Simulation summary

With r2SCAN+rVV10, we obtain for the zinc-blende ZnTe(110)/zircon-type HfSiO<sub>4</sub>(100) interface an interfacial work of separation of 0.664 J/m², a minimum atom–atom distance between film and substrate of 2.07 angstrom and an interfacial dipole energy of 0.144 eV. With r2SCAN with HSE06 band edges, we obtain for the Y<sub>Sr</sub> defect in SrC<sub>2</sub>O<sub>2</sub>N<sub>2</sub> (No. 161) (μ<sub>i</sub> fixed by the host's decomposition phases) a defect formation energy of the +1 charge state for E<sub>F</sub> at the valence band edge of -1.90 eV and a defect formation energy of the -1 charge state for E<sub>F</sub> at the valence band edge of 6.62 eV. With DFT (r2SCAN), we obtain for Ca2PdPt3As4 (P-4m2) a ħω_p of 3.94 eV, a √⟨v_F²⟩ of 4.93 ×10⁵ m/s, a product of resistivity and mean free path of 18.1 ×10⁻¹⁶ Ω m², a ħω_p,min of 3.24 eV, a maximum plasma frequency of 4.25 eV and a best-axis ρλ of 15.4 ×10⁻¹⁶ Ω m². Calculations on Ta<sub>4</sub>Fe<sub>4</sub>Si<sub>7</sub> (No. 139) with DFT (r2SCAN) yield a mean Bader charge on tantalum atoms of 1.05 e, a mean Bader charge on iron atoms of -0.35 e and a mean Bader charge on silicon atoms of -0.40 e. With hybrid DFT (HSE06), we obtain for KTl<sub>2</sub>VCl<sub>6</sub> (No. 148) a size of the largest magnetic moment inside any vanadium atomic sphere of 1.75 μB. With DFT (LDA), we obtain for Ag₃TeSeS₂F (Cm) a m<sub>h</sub>* (harmonic average over directions) of 0.784 mₑ. With r2SCAN+rVV10, we obtain for the fcc Pb(111)/zircon-type YVO<sub>4</sub>(100) interface a minimum atom–atom distance between film and substrate of 2.86 angstrom and an interfacial dipole energy of -0.869 eV. With r2SCAN+U, we obtain for NaLiMn(CO<sub>3</sub>)(PO<sub>4</sub>) (No. 4) a principal EFG component V<sub>zz</sub> at the Na site of -1.00 ×10²¹ V/m², an electric field gradient asymmetry η at the sodium nucleus of 0.53, a magnitude of C<sub>Q</sub>(Na) of 2.51 MHz, a highest NQR transition frequency for Na of 1.31 MHz, a principal EFG component V<sub>zz</sub> at the Li site of 0.119 ×10²¹ V/m² and an electric field gradient asymmetry η at the lithium nucleus of 0.74.